First-principles data

[DFT-HSE06] trigonal Te (P3121), Te vacancy: (1+/2+) level relative to the valence band maximum = 0.02 eV, (0/1+) level relative to the valence band maximum = 0.11 eV, (1-/0) level relative to the valence band maximum = 0.18 eV
[MACE-MPA-0 (machine-learned potential)] ThAgLiCs2O4 (Cm, monoclinic): formation energy from the elements = -2.07 eV per atom
[r2SCAN+rVV10] BiTl3Te (P2_1/m, monoclinic): formation energy from the elements = -0.18 eV per atom
[DFT-PBEsol] Cu2B2SSe3 (C2), Zn substituting for Cu, 1 in 8: substitutional energy = 1.23 eV
[DFT-PBEsol] Mn2CaAs2 (P-3m1, trigonal), +1% equibiaxial strain in (0001) (remark: not the ground state; without LO-TO splitting): highest phonon wavenumber at q = 0 (without LO–TO splitting) = 285 cm-1
[DFT-r2SCAN] CaNaI3 (R-3, rhombohedral): magnetic moment per atom = 0.00 μB/atom
[r2SCAN + SOC] IrScF6 (R-3, rhombohedral), conduction electrons: Seebeck coefficient at 600 K and a carrier concentration of 1e+18 cm⁻³ = -795 μV K⁻¹, Seebeck coefficient at 600 K and a carrier concentration of 1e+19 cm⁻³ = -597 μV K⁻¹, Seebeck coefficient at 600 K and a carrier concentration of 1e+20 cm⁻³ = -398 μV K⁻¹, Seebeck coefficient at 600 K and a carrier concentration of 1e+21 cm⁻³ = -200 μV K⁻¹
[HSE06 + SOC] In0.375Al0.625P/Al0.9375Ga0.0625As0.625P0.375 on In0.125Ga0.875P(001): ΔE_c (second layer relative to the first layer) = -0.039 eV, ΔE_v (first layer relative to the second layer) = -0.137 eV, calculated energy gap of the first layer = 2.041 eV, calculated energy gap of the second layer = 1.866 eV
[DFT-r2SCAN] SmNi2B2 (C2/c): principal component of the electric field gradient at the nickel site = -2.61 ×10²¹ V/m², quadrupole asymmetry parameter for nickel = 0.57, magnitude of C_Q(Ni) = 10.2 MHz, max. NQR freq. (Ni) = 5.37 MHz, principal component of the electric field gradient at the boron site = 0.82 ×10²¹ V/m², quadrupole asymmetry parameter for boron = 0.56
[DFT-r2SCAN] MnPd4Pt (P2/m) (remark: metallic, and in good metals electrons carry most of the heat): K/G = 3.04, longitudinal elastic wave velocity (v_l) = 4.57 km/s, transverse wave speed c_T = 2.19 km/s, mean acoustic wave velocity = 2.46 km/s, Debye temperature θ_D = 297 K, κ_ph,min = 0.82 W/m·K
[r2SCAN with HSE06 band edges] ScY2N3 (P-3m1, trigonal), hydrogen in an interstitial position (H(i)): (0/1+) level relative to the valence band maximum = 0.99 eV, (0/1+) level's depth below the conduction band minimum = 0.00 eV
[DFT-r2SCAN] InNaCl2F2 (P2/c, monoclinic): formation energy from the elements = -2.23 eV per atom
[PET-OMat-S+D3(BJ) (machine-learned potential)] AuAlS2 (Ibam): Voigt–Reuss–Hill shear modulus = 16.91 GPa, Hill Young's modulus E_H = 43.14 GPa, Hill-averaged Poisson ratio = 0.275
[SOGGA] delta-SnAu (P6_3/mmc, hexagonal), +0.5% axial strain in the [11-20] direction (remark: doubtful: the k-mesh, or the interpolation on it, may be too coarse; without LO-TO splitting): highest phonon wavenumber at q = 0 (without LO–TO splitting) = 169 cm-1
[r2SCAN with HSE06 band edges] CdMg2S3 (Fdd2, orthorhombic), magnesium-site lithium (Li(Mg)), site 8a: 0 0 0.5: zero-phonon transition energy for electron capture by the q = 0 defect = 2.56 eV, reorganization energy for electron capture by the q = 0 defect = 0.80 eV, average phonon energy for electron capture in charge state 0 = 29 meV, Huang–Rhys factor (lower bound) for electron capture in the 0 charge state = 27.6, classical ΔE_b for nonradiative electron capture at charge 0 = 0.97 eV, vertical emission energy for radiative electron capture by the 0 state = 1.76 eV
[DFT-r2SCAN] RhV12Si3 (Pmmm, orthorhombic): interband imaginary permittivity ε″ at 0.5 eV = 125, interband imaginary permittivity ε″ at 0.75 eV = 70, interband imaginary permittivity ε″ at 1 eV = 62, interband imaginary permittivity ε″ at 1.25 eV = 50, interband imaginary permittivity ε″ at 1.5 eV = 47, interband imaginary permittivity ε″ at 2 eV = 31
[DFT-r2SCAN] Co2TaB (P2_1/c, monoclinic), (0 1 1)-oriented surface, outermost layer Co, subsurface B: local magnetic moment of the topmost Co atoms = 1.51 Bohr magnetons
[r2SCAN+rVV10] C6H8N2OS (P2_1/c, monoclinic): average atomic basin volume of carbon from Bader analysis = 9.2 Å^3, average atomic basin volume of hydrogen from Bader analysis = 5.8 Å^3, average atomic basin volume of oxygen from Bader analysis = 18.1 Å^3, average atomic basin volume of nitrogen from Bader analysis = 12.3 Å^3, average atomic basin volume of sulfur from Bader analysis = 31.4 Å^3
[DFT-r2SCAN] YbSrF5 (C2/c, monoclinic): Yb 5d PDOS per atom integrated over occupied states = 0.9, occupied Yb 5d band centre relative to the VBM = -3.84 eV, Yb 4f PDOS per atom integrated over occupied states = 13, occupied Yb 4f band centre relative to the VBM = -1.06 eV, F 2p PDOS per atom integrated over occupied states = 5.6, occupied F 2p band centre relative to the VBM = -2.93 eV
[r2SCAN with the coupling to phonons] InNb4Ti2Zr (P4/mmm, tetragonal): γ (r2SCAN) = 37.47 mJ/(mol K²)
[r2SCAN+rVV10] YCe2Rb3Se6 (C2/m, monoclinic): electron m* at 3° relative to the a axis = 8.8 m₀, electron m* (∥ b) = 9.3 m₀, effective electron mass at 3° to the ab-plane normal = 15 m₀
[r2SCAN+rVV10 shifted to the HSE06 gap] C12H16FNO4 (P-1, triclinic): photon energy at which the direct absorption coefficient reaches 1 μm⁻¹ = 4.71 eV, calculated absorption onset energy minus bandgap = 0.00 eV, photon energy at which the direct absorption coefficient reaches 10 μm⁻¹ = 4.79 eV, α_dir(589 nm) = 0.00 per μm, maximum theoretical PV efficiency for a 0.5-micrometer-thick absorber (direct absorption only) = 0.0 %
[MACE-MPA-0 (machine-learned potential)] CuAuCo (P3m1, trigonal), +3% equibiaxial strain in (11-20): energy difference ΔE with respect to the unstrained lattice = 16.54 meV/atom, average in-plane normal stress (+ tensile, − compressive) = 6.115 GPa
[DFT-r2SCAN] Ni2PtGe (Cmcm): density of states at the Fermi energy = 0.59 per eV per atom